Cd4OF6 (P42/nmc) by DFT (r2SCAN) -> VB1–VB2 splitting 0.00 eV
rhombohedral K3Rb5H8 (R-3m, No. 166) by r2SCAN+rVV10 -> convex hull distance ΔE_hull 5 meV atom⁻¹, crystal binding energy relative to isolated atoms 1.89 eV atom⁻¹, ρ_calc 2.32 g/cm3